Computed values

Formula	Symmetry	Case	Theory	Remark	Result	experiment
PaMnI$_{6}$	C2/m, No. 12	-	HSE06 hybrid DFT	-	calculated smallest direct gap 2.95 eV	-
AlGa$_{2}$BP$_{4}$	P$\bar{4}$2m, No. 111	-	r2SCAN meta-GGA	-	average volume per atom 17.9 Å^3/atom	-
Cd3Sc2Ge3O12	Ia-3d	-	r2SCAN meta-GGA	-	average net Bader charge per Cd atom 1.39 e; average net Bader charge per Sc atom 2.16 e; average net Bader charge per Ge atom 2.44 e; average net Bader charge per O atom -1.32 e	-
Na$_{3}$Fr$_{2}$I$_{5}$	C2/m, No. 12	-	DFT (PBEsol)	-	effective mass of electrons 0.28 m0	-
In$_{4}$Ag$_{2}$Ba$_{3}$	C2/m, No. 12	-	r2SCAN meta-GGA	-	bulk modulus K 32 GPa	-
Sr$_{2}$NCl (strontium nitride chloride)	R$\bar{3}$m, No. 166	-	r2SCAN meta-GGA	-	Sr-projected ⟨ω$_{ph}$⟩ 131 cm⁻¹; N-projected ⟨ω$_{ph}$⟩ 322 cm⁻¹; Cl-projected ⟨ω$_{ph}$⟩ 142 cm⁻¹	-
antiperovskite Co$_{3}$FeN	-	-	r2SCAN meta-GGA	-	magnetic moment 1.60 Bohr magnetons per atom	-
MnAg$_{3}$Na$_{3}$Cl$_{8}$	R$\bar{3}$m, No. 166	-	r2SCAN+U	-	AFM ordering temperature (T$_{N}$) 0.23 K; mean-field ordering temperature 0.64 K; Weiss temperature θ$_{W}$ -1.9 K; magnon bandwidth 0.13 meV; highest magnon speed 0.11 km/s	-
ScAsO$_{3}$	Pnma, No. 62	temperature: 300	HSE06 hybrid DFT	-	HSE06 BTE lattice thermal conductivity κ$_{L}$ in the best-conducting direction at 300 K 7.11 W/m-K; Tr(κ$_{L}$)/3 of the isotope-pure crystal at 300 K from the phonon Boltzmann equation with HSE06 6.26 W/m-K; fraction of the scattering of heat-carrying phonons arising from four-phonon (4ph) processes in an HSE06 Boltzmann transport calculation at 300 K 3.4 %; HSE06 BTE mean free path Λ$_{50}$ at 50% thermal conductivity accumulation at 300 K 25.5 nm; κ$_{lat}$ (a axis, 300 K, HSE06 BTE) 6.02 W/m-K; lattice thermal conductivity along the b axis at 300 K from the Boltzmann transport equation with HSE06 7.11 W/m-K	-
Co$_{2}$Fe$_{7}$	P$\bar{3}$m1, No. 164	(10$\bar{1}$0) slab	r2SCAN meta-GGA	-	surface energy 2.77 J/m^2	-
Fe$_{4}$La$_{7}$C$_{9}$	C2/m, No. 12	-	r2SCAN meta-GGA	-	average volume per atom 17.1 Å^3/atom	-
4H-carborundum	P6$_{3}$mc, No. 186	complex formed by a C monovacancy and a C monovacancy	HSE06 hybrid DFT	-	(+1/0) defect level above the top of the valence band 1.67 eV; donor ionization energy (+1/0) 1.47 eV; acceptor ionization energy (0/−1) 2.37 eV; (0/−1) defect level below the bottom of the conduction band 0.77 eV; (−1/−2) defect level above the top of the valence band 2.80 eV; (−1/−2) defect level below the bottom of the conduction band 0.34 eV	-
AuPbAg$_{2}$Br$_{8}$	P2/m, No. 10	-	r2SCAN+rVV10	-	average net Bader charge per Ag atom 0.61 e; average net Bader charge per Pb atom 1.19 e; average net Bader charge per Au atom 0.56 e; average net Bader charge per Br atom -0.37 e	-
C$_{10}$H$_{20}$O$_{2}$Si	P$\bar{1}$, No. 2	-	HSE06 hybrid DFT	-	calculated smallest direct gap 6.82 eV; calculated electronic band gap E$_{g}$ with SOC included 6.75 eV	-
C$_{18}$H$_{12}$Cl$_{4}$	P2$_{1}$/c, No. 14	-	r2SCAN+rVV10 shifted to the HSE06 gap	-	calculated absorption onset energy minus bandgap 0.00 eV; direct absorption onset at α = 10 μm⁻¹ 2.38 eV; α$_{dir}$(589 nm) 0.00 per μm	-
GaNiEr	Pnma, No. 62	-	r2SCAN meta-GGA	-	Im ε$_{inter}$ at ħω = 0.5 eV 84; Im ε$_{inter}$ at ħω = 0.75 eV 61; Im ε$_{inter}$ at ħω = 1 eV 35; Im ε$_{inter}$ at ħω = 1.25 eV 24; Im ε$_{inter}$ at ħω = 1.5 eV 20; Im ε$_{inter}$ at ħω = 2 eV 18	-
In$_{6}$BeAs$_{4}$Se$_{4}$	F$\bar{4}$3m, No. 216	-	r2SCAN+rVV10	-	modulus of rigidity 27 GPa; elastic modulus 69 GPa	-
C$_{8}$H$_{11}$Cl$_{2}$CuN$_{2}$	P$\bar{1}$, No. 2	-	r2SCAN+rVV10 shifted to the HSE06 gap	-	long-wavelength refractive index 1.80; electronic part of the relative permittivity (ε$_{el}$) 3.23; refractive index n (λ = 589 nm) 1.84; Δn(λ → ∞) 0.286; birefringence at 589 nm 0.319; Abbe value 23	-
junction between In$_{x}$Al$_{1-x}$As (x = 0.4375) and In$_{0.6875}$Al$_{0.1875}$Ga$_{0.125}$P, coherently strained to (001)-oriented GaAs	-	-	HSE06 + SOC	-	conduction-band offset (In$_{0.6875}$Al$_{0.1875}$Ga$_{0.125}$P minus In$_{0.4375}$Al$_{0.5625}$As) -0.056 eV; valence-band offset (In$_{0.4375}$Al$_{0.5625}$As minus In$_{0.6875}$Al$_{0.1875}$Ga$_{0.125}$P) 0.350 eV; calculated E$_{g}$(In$_{0.4375}$Al$_{0.5625}$As) 1.669 eV; calculated E$_{g}$(In$_{0.6875}$Al$_{0.1875}$Ga$_{0.125}$P) 1.962 eV	-
MgAg/Si(001) metal-semiconductor junction	-	-	r2SCAN meta-GGA	-	γ$_{int}$ 0.92 J/m^2	-
NbNiSr$_{2}$O$_{6}$	I4/m, No. 87	-	r2SCAN+U	-	calculated band gap 0.00 eV	-
Mo3Se3Te	R-3	random alloy	r2SCAN meta-GGA	-	ΔE$_{f}$ -0.52 eV atom⁻¹	-
alpha-germanium(IV) nitride	-	N antisite on the Ge site, site 6c at 0.08 0.51 0	r2SCAN with HSE06 band edges	further charges may be stable	zero-phonon transition energy for hole capture by the q = -1 defect 2.47 eV; reorganisation energy λ for hole capture by a centre of charge -1 0.88 eV; avg. phonon energy (h⁺ capture at q = -1) 47 meV; ΔE$_{b}$ (classical, nonradiative hole capture, q = -1) 0.72 eV; peak emission energy E$_{em}$ for hole capture at charge -1 (if radiative) 1.59 eV; luminescence band width at 300 K for capture of a hole by the defect with charge -1 0.56 eV	-
cubic gallium(III) antimonide	-	-0.8% biaxial strain in the (001) plane	DFT (PBEsol)	doubtful: the gap is so narrow that the bands may be crossed or inverted	calculated minimum direct energy gap 0.057 eV	unstrained GaSb (cubic, F-43m): band gap 0.72 eV (300 K)
Co$_{2}$Ta$_{3}$Hf	Fmm2, No. 42	-	r2SCAN meta-GGA	-	ε$_{1}$ at 633 nm -3.1; optical dielectric constant (imaginary part, 633 nm) 28	-
a-HfO$_{2}$/crystalline HfMo interface, with 7 O/nm² at the interface	-	-	r2SCAN meta-GGA	a learned potential made the glass	Φ$_{m}$,vac (separated metal slab) 4.138 eV; work of separation W$_{sep}$ without relaxation 2.864 J/m^2	-
GaFeMn$_{14}$	Cmmm, No. 65	-	r2SCAN meta-GGA	-	plasma energy 3.28 eV; square root of the mean-square Fermi velocity 3.04 ×10⁵ m/s; ρλ 15.5 ×10⁻¹⁶ Ω m²; ħω_p,min 2.80 eV; maximum Drude plasma frequency 4.00 eV; product of resistivity and electron mean free path along the most favourable axis 11.8 ×10⁻¹⁶ Ω m²	-
Ir8Fe	I4/mmm	-	PET-OMat-S (machine-learned potential)	-	lowest zone-centre optic mode frequency (negative when imaginary) 111.0 cm⁻¹	-
ordered In$_{0.2}$Ga$_{0.8}$P$_{0.4}$As$_{0.6}$	R3m, No. 160	-	PET-OMAD-S (machine-learned potential)	-	lowest zone-centre optic mode frequency (negative when imaginary) 38.09 cm⁻¹	-
Sn$_{2}$CaSe$_{4}$F$_{2}$	P$\bar{3}$m1, No. 164	-	r2SCAN meta-GGA	-	density 4.35 g/cm^3; ΔE vs. competing phases 91 meV/atom; energy of cohesion 3.88 eV atom⁻¹	-
Pb$_{5}$H$_{2}$Cl$_{12}$	P$\bar{1}$, No. 2	-	r2SCAN+rVV10	-	ΔE$_{f}$ -1.22 eV atom⁻¹	-
B1 calcium monoselenide	-	Mn substitutional on Ca, in the growth that favours it most	r2SCAN+rVV10 with HSE06 band edges	-	E$_{f}$(q = -1, E$_{F}$ = E$_{VBM}$) 3.73 eV	-